Calculated properties

* CaCo2O4 (Pnma), O_i defect, growth conditions giving the lowest defect formation energy: r²SCAN with HSE06 band edges (remark: further charges may be stable) E_form at the VBM (q = 0) 3.70 eV
* HgCdO2 (C2/m), Mn_Cd defect, chemical potential limit: equilibrium with host decomposition phases: r²SCAN with HSE06 band edges (remark: further charges may be stable; The perfect crystal gains by a distortion that a defect or a carrier set off in another calculation, so it is probably unstable at 0 K, and these numbers are for the undistorted form) E_form at the VBM (q = +2) -1.73 eV
* Cu2ZnSnS4 (copper zinc tin sulfide) (I-4), H_i defect, growth conditions giving the lowest defect formation energy: r²SCAN with HSE06 band edges (remark: further charges may be stable) E_form at the VBM (q = +1) 0.90 eV, E_form at the VBM (q = -1) 3.09 eV
* Sr6Y2Al4O15 (C2), Li on Sr's site, site 2a at 0 0 0, in the growth that favours it most: r²SCAN with HSE06 band edges (remark: further charges may be stable) E_form at the VBM (q = -1) 3.15 eV
* Ca3Cu2Zn2As4 (P-3m1), Cu vacancy, in the growth that favours it most: r²SCAN with HSE06 band edges (remark: Its formation energy is below zero at every Fermi level, so either the crystal takes up this defect in bulk, or a competing phase that would limit it isn't listed) E_form at the VBM (q = 0) -0.11 eV, E_form at the VBM (q = -1) -0.10 eV
* melilite-type Ba2MgGe2O7, Al_Mg defect, growth conditions giving the lowest defect formation energy: r²SCAN with HSE06 band edges E_form at the VBM (q = +1) -3.75 eV, E_form at the VBM (q = -1) 5.77 eV
* Sr2TiO(PO4)2 (Cc), Sr_Ti defect, growth conditions giving the lowest defect formation energy: r²SCAN with HSE06 band edges E_form at the VBM (q = +3) 2.18 eV, E_form at the VBM (q = -1) 6.24 eV, E_form at the VBM (q = -2) 7.66 eV
* Mo2O4(P2O7) (Pnma), H_i defect, growth conditions giving the lowest defect formation energy: r²SCAN with HSE06 band edges E_form at the VBM (q = +1) -2.21 eV, E_form at the VBM (q = 0) 1.05 eV
* Hf3SiO8 (I-42m), N_O defect, Wyckoff position 8i (0.2, 0.2, 0.42), at the chemical potential limit that most favours the defect: r²SCAN with HSE06 band edges E_form at the VBM (q = +3) -2.33 eV, E_form at the VBM (q = -1) 4.13 eV
* antifluorite K2PtCl6 (Fm-3m), F on Cl's site, in equilibrium with the phases into which the crystal would decompose: r²SCAN+rVV10 with HSE06 band edges E_form at the VBM (q = 0) 0.24 eV
* Zn3Se2S (Cc), Cr_Zn defect, Wyckoff site 4a, (x, y, z) = (0.02, 0.42, 0.01), atomic chemical potentials minimizing the defect formation energy: r²SCAN with HSE06 band edges E_form at the VBM (q = +2) 0.01 eV, E_form at the VBM (q = +1) 0.06 eV, E_form at the VBM (q = 0) 0.96 eV, E_form at the VBM (q = -1) 3.15 eV
* NaCuZrS3 (Cmcm), V_Cu defect, growth conditions giving the lowest defect formation energy: r²SCAN with HSE06 band edges E_form at the VBM (q = +1) 1.17 eV, E_form at the VBM (q = 0) 1.05 eV, E_form at the VBM (q = -1) 1.06 eV